Crystal, Symmetry, Method, Unit cell volume [Å³], Number of formula units Z
InGaSe2, P63mc, SevenNet-l3i5+D3(BJ) (machine-learned potential), 215.8, 2